Calculated properties

K2TiS3 (space group Cmcm)
functional: DFT-HSE06
ΔH_f: -1.51 eV per atom

BeZn2S2Se (space group P3m1)
functional: PET-OMat-S (machine-learned potential)
elastic constant C44: 30.08 GPa
Hill-averaged Poisson ratio: 0.284
longitudinal acoustic velocity (polycrystalline average): 5.334 km s⁻¹
isotropic aggregate V_S: 2.931 km s⁻¹
elastic Debye temperature θ_D: 362.3 K

La2RhI2 (space group P-3m1)
functional: vdW-DF-cx
magnetic moment: 0.00 μB per atom

CaAg3O4 (space group Pm-3n)
functional: DFT-r2SCAN
volume per atom: 13.4 Å3/atom

Cu2HgI4 (space group P-42m)
functional: DFT-PBEsol
lowest zone-center optical phonon frequency (negative if imaginary): 35.52 cm^-1

KAuTe (space group Pmc21)
functional: DFT-PBE
ΔH_f: -0.67 eV per atom

WOs2Be (space group Fm-3m)
functional: DFT-r2SCAN
volume per atom: 13.5 Å3/atom

Rb2ScF5 (space group P4/mmm)
functional: DFT-r2SCAN
ρ: 3.18 g/cc
cohesive energy: 4.89 eV per atom